Calculated properties

D022 VPd3 by PBEsol → magnetic moment 0.38 μB/formula unit
Ge2Te3 [C2] by HSE06+D3 → magnetic moment 0.00 μB/formula unit
BaLaAlSiO6 [F-43m] by r2SCAN → magnetic moment 0.00 μB/formula unit
Co2Cu5Al [Pmm2] by r2SCAN (remark: another spin order may be lower) → magnetic moment 3.08 μB/formula unit
LaFe2Si2 [I4/mmm] by r2SCAN → magnetic moment 0.00 μB/formula unit
BaHf2N3 [P-3m1] by r2SCAN → magnetic moment 0.00 μB/formula unit
LaMnSbO6 [P312] by PBEsol (remark: other calculations of this phase find no net moment) → magnetic moment 3.00 μB/formula unit
PdGeSe [P213] by r2SCAN+rVV10 → magnetic moment 0.00 μB/formula unit
Pd4Ni [C2/m] by AM05+SOC (remark: doubtful; another spin order may be lower) → magnetic moment 2.09 μB/formula unit
Ca3Ac2PuN6 [C2/m] by r2SCAN → magnetic moment 0.00 μB/formula unit
CoCu15 [P-6m2] by r2SCAN (remark: doubtful; another spin order may be lower) → magnetic moment 2.20 μB/formula unit
Li3Ni4TiO8 [C2/m] by r2SCAN → magnetic moment 3.00 μB/formula unit
CsMoP2Se7 [C2] by r2SCAN → magnetic moment 0.00 μB/formula unit
Ag3Mn2F7 [I4/mmm] by r2SCAN+U → magnetic moment 0.00 μB/formula unit
ScInHfS5 [C2/c] by r2SCAN+rVV10 → magnetic moment 0.00 μB/formula unit
U2Rh2Ga [P4/mbm] by WC (remark: another spin order may be lower) → magnetic moment 2.41 μB/formula unit
Rb8PbSn3Te12 [C2] by HSE06+D3 → magnetic moment 0.00 μB/formula unit
monoclinic LaTaO4 by r2SCAN → magnetic moment 0.00 μB/formula unit
Mg7MnO8 [P4/mmm] by PBEsol (remark: another spin order may be lower) → magnetic moment 4.94 μB/formula unit
KGe3AsP2 [Pmc21] by r2SCAN+rVV10 → magnetic moment 0.00 μB/formula unit
Y6Pd2O [P21/c] by r2SCAN → magnetic moment 1.10 μB/formula unit
La2NBr3 [Ibam] by r2SCAN → magnetic moment 0.00 μB/formula unit
Cr3Al2Ge4 [C2] by r2SCAN → magnetic moment 0.00 μB/formula unit
Zr6Co16Ge7 [Fm-3m] by r2SCAN → magnetic moment 0.00 μB/formula unit